DFT results

Pd9AgAl2 (space group P4/mmm, #123) was studied in r²SCAN, where its cell volume V equals 177.8 Å³, its number of formula units Z equals 1 and its volume per atom equals 14.82 Å³. Within r2SCAN+U, CsCe2Br7 (space group Pnma, #62) is found to have a cell volume (40 atoms) of 1498 Å³. Cu3SbSe4 (space group I-42m) was studied in B3LYP, where its unit cell volume equals 388.5 Å³ and its number of formula units Z equals 2. Within r²SCAN, MgScAlO4 (space group P2/m) is found to have a unit cell volume (Z = 2) of 150.2 Å³. Within r2SCAN+rVV10, Na2SnGeI3Br3 (space group R3, #146) is found to have a unit cell volume (hexagonal axes) of 1063 Å³ and a number of atoms in the cell of 30. InSb4Se7 (space group P-3m1, #164) was studied in r2SCAN+rVV10, where its volume of the conventional unit cell equals 321.5 Å³, its number of atoms in the cell equals 12 and its volume per atom equals 26.79 Å³. Cd2HgZnTe4 (space group Pm, #6) was studied in PBEsol, where its volume of the conventional unit cell equals 261.3 Å³ and its number of formula units Z equals 1. Within r²SCAN, scandium monocarbide (space group I4/mmm, #139) is found to have a volume of the unit cell of 224.5 Å³ and a number of atoms in the cell of 16. HfSnPt2S8 (space group C2/m, #12) was studied in PET-OMat-S (machine-learned potential), where its cell volume V equals 532.6 Å³ and its number of formula units Z equals 2. GdTi2Ir2 (space group Fmmm, #69) was studied in r²SCAN, where its conventional cell volume (Z = 4) equals 386.5 Å³ and its volume per atom equals 19.33 Å³. Within revPBE, BaLa2ZnO5 (space group I4/mcm, #140) is found to have a unit-cell volume of 576.7 Å³ and a number of atoms in the cell of 36. Within SG4, thallous nitrite (space group P3_121, #152) is found to have a volume of the unit cell of 195.4 Å³ and a number of atoms in the cell of 12. ScInAl (space group P-6m2) was studied in r2SCAN+D3(BJ), where its cell volume V equals 59.86 Å³, its number of atoms in the cell equals 3 and its volume per atom equals 19.95 Å³. Ca2HfO4 (space group Pbca, #61) was studied in r²SCAN, where its unit cell volume (Z = 4) equals 385.0 Å³. Within PBE, LuNi2B (space group P6222) is found to have a unit cell volume (12 atoms) of 155.9 Å³ and a volume per atom of 12.99 Å³. ZnB2SiO6 (space group R-3) was studied in optB86b-vdW, where its volume of the conventional unit cell (hexagonal axes, Z = 3) equals 250.6 Å³ and its volume per atom equals 8.353 Å³. Ti3Sn (space group Pm-3m, #221) was studied in PBEsol, where its unit cell volume equals 69.52 Å³ and its number of atoms in the cell equals 4. Within HSE06, SrGa2P2 (space group R-3m, #166) is found to have a unit cell volume (hexagonal axes, Z = 3) of 336.9 Å³ and a volume per atom of 22.46 Å³. TiCuAl (space group Immm, #71) was studied in PET-OMAD-S (machine-learned potential), where its conventional cell volume equals 170.8 Å³ and its number of atoms in the cell equals 12. KNa2Au3Sb2 (space group R-3m, #166) was studied in PET-OMAD-S (machine-learned potential), where its unit-cell volume (hexagonal axes, Z = 3) equals 613.7 Å³ and its volume per atom equals 25.57 Å³. Within r²SCAN, KAgMgSiO4 (space group Pc) is found to have a volume of the conventional unit cell of 223.7 Å³ and a number of formula units Z of 2. antifluorite dilithium selenide was studied in SevenNet-l3i5 (machine-learned potential), where its unit cell volume (12 atoms) equals 222.8 Å³ and its volume per atom equals 18.57 Å³. BeGaAsTe (space group R3m, #160) was studied in r2SCAN+rVV10, where its cell volume V (hexagonal axes, Z = 3) equals 270.4 Å³. Within rev-vdW-DF2, Ba4As2HBr (space group R-3m, #166) is found to have a unit-cell volume (hexagonal axes, 24 atoms) of 836.8 Å³. Lu3CuSiS7 (space group R3, #146) was studied in r2SCANh, where its conventional cell volume (hexagonal axes) equals 807.1 Å³ and its number of atoms in the cell equals 36. NbCo3Al2 (space group P4/mmm, #123) was studied in TM, where its unit-cell volume (6 atoms) equals 72.33 Å³. Within r²SCAN, Rb4Fe16GeAsTe14 (space group Cm, #8) is found to have a cell volume V of 1907 Å³, a number of atoms in the cell of 72 and a volume per atom of 26.48 Å³. Nb2SSeTe2 (space group P3m1, #156) was studied in r2SCAN+rVV10, where its conventional cell volume equals 291.6 Å³, its number of atoms in the cell equals 12 and its volume per atom equals 24.30 Å³. WRu5Si4 (space group R-3m, #166) was studied in r²SCAN, where its conventional cell volume (hexagonal axes) equals 389.4 Å³ and its number of atoms in the cell equals 30. NiAuSb2 (space group P-3m1) was studied in r²SCAN, where its unit cell volume equals 81.44 Å³ and its number of formula units Z equals 1. Tm5Pd2Cd (space group I4/mcm, #140) was studied in r²SCAN, where its conventional cell volume equals 782.4 Å³ and its number of formula units Z equals 4. Sc3AgAl3Sn2 (space group P-62m, #189) was studied in r²SCAN, where its volume of the conventional unit cell (Z = 1) equals 180.9 Å³.